Computed values

Calculations on Hf6Te7Se5 [Pm] with rev-vdW-DF2 yield a unit-cell volume of 509.5 Å³, a number of atoms in the cell of 18 and a volume per atom of 28.31 Å³. With DFT (r2SCAN), we obtain for Sn4O7 [#14] a unit-cell volume of 587.0 Å³ and a number of formula units Z of 4. Calculations on CdGaSbS [#160] with PET-MAD-S 1.6 (machine-learned potential) yield a unit-cell volume (hexagonal axes) of 326.0 Å³ and a number of formula units Z of 3. Calculations on Bi5SbTe6 [#156] with PBE+D3(BJ) yield a unit-cell volume (Z = 1) of 398.4 Å³. With DFT-PBE, we obtain for HfSiO4 [F-43m] a unit-cell volume (24 atoms) of 570.4 Å³. With DFT (LDA), we obtain for rock-salt cadmium selenide a unit-cell volume of 175.2 Å³ and a number of atoms in the cell of 8. Calculations on AlAs [Pa-3] with PET-MAD-S 1.6+D3(BJ) (machine-learned potential) yield a unit-cell volume (16 atoms) of 334.8 Å³. Calculations on WFeB3 [#63] with DFT (r2SCAN) yield a unit-cell volume of 169.2 Å³, a number of atoms in the cell of 20 and a volume per atom of 8.460 Å³.